Simulation summary

Fe5Co5PtNi [Imm2]
functional: GGA-PBEsol
d_max from Pt to its first coordination shell: 3.009 angstrom

C10H14O4Pt [P-1], (001) biaxial strain, ε = -2.4%
functional: HSE06+D3
d_max from Pt to its first coordination shell: 1.981 angstrom
lattice strain perpendicular to the (001) planes: 1.458 %

PtFe4Ni3 [C2], +3% uniaxial strain along [100]
functional: GGA-PBEsol
d_max from Pt to its first coordination shell: 2.610 angstrom
mean ε_trans: -0.935 %

WCoPt [Imm2], -2% uniaxial strain along [010]
functional: r²SCAN
d_max from Pt to its first coordination shell: 2.720 angstrom
mean ε_trans: 0.822 %

Mo3RuIrPt [Amm2], under 8 GPa
functional: r²SCAN
d_max from Pt to its first coordination shell: 2.815 angstrom
volume change: -2.462 %